CrVO4-type iron vanadate by r2SCAN+U => electron effective mass along a 2.0 m_e, m_e* along b 3.4 m_e, electron effective mass along c 5.2 m_e
Zn2Ni9O13 [C2/m] by r2SCAN+U => magnetisation μ_0M 0.031 T, spin polarization at the Fermi level 53 %
NbRuPd [Cmcm] by DFT-r2SCAN => Fermi-level DOS projected onto Nb 4d orbitals (per eV per Nb atom) 0.51, Fermi-level DOS projected onto Ru 4d orbitals (per eV per Ru atom) 0.85, Fermi-level DOS projected onto Pd 4d orbitals (per eV per Pd atom) 0.51
WOF4 [I4], F on O's site by r2SCAN+rVV10 with HSE06 band edges (remark: further charges may be stable; Its formation energy is below zero at every Fermi level, so either the crystal takes up this defect in bulk, or a competing phase that would limit it isn't listed) => photoluminescence linewidth at 300 K for recombination of a valence-band hole with the defect in charge state 0 0.63 eV